Simulation summary

Within r²SCAN, Ba₂SrB₁₈ (P4/mmm, tetragonal) is found to have a total magnetic moment per formula unit of 0.00 μB. Within HSE06, natisite-type Na₂TiGeO₅ is found to have a magnetic moment of 0.00 μB/formula unit. CsHf6O11N (C2/c) was studied in r²SCAN, where its net magnetic moment equals 0.00 μB/formula unit. Within r2SCAN+rVV10, K2PtF6 (P42/m) is found to have a total spin moment of 0.00 μB/formula unit. Within TM, Cu₃Co (R3̄m, rhombohedral) (remark: other calculations of this phase find no net moment) is found to have a magnetic moment of 1.62 μB per formula unit. BaY2TiO6 (P21) was studied in r²SCAN, where its magnetic moment equals 0.00 μB per formula unit. Zn16AsSe15 (Cm) was studied in r2SCANh, where its magnetic moment equals 1.00 μB per formula unit. CeAl₃₁N₃₂ (P4̄3m, cubic) was studied in r²SCAN (remark: the magnetic order is undecided), where its total magnetization per formula unit equals 1.00 μ_B. Cs₄NaPu₃Br₁₂ (Im3̄m, cubic) was studied in r2SCAN+rVV10, where its net moment per formula unit equals 17.0 μB. Within r2SCAN+rVV10, PbTiO3 (R3m) is found to have a total magnetization per formula unit of 0.00 μ_B. Within PBEsol, Mg(NO₃)₂ (Pa3̄, cubic) is found to have a total spin moment of 0.00 μB/formula unit. Mn2Ru2Rh2SiGe (P-4m2) was studied in PBEsol (remark: another spin order may be lower), where its total magnetic moment equals 8.03 μB per formula unit.